Computed values

WC run on AsRbSn (space group R3m) finished: volume of the conventional unit cell (hexagonal axes, 9 atoms) = 299.1 Å³
r2SCAN+rVV10 run on CuPt4Sb3 (space group R-3m) finished: unit cell volume (hexagonal axes) = 3610 Å³, number of atoms in the cell = 192